Computed values

MoTiZr2Si4 [Pm, No. 6] by MACE-MPA-0 (machine-learned potential) -> V/N 16.1 Å³ per atom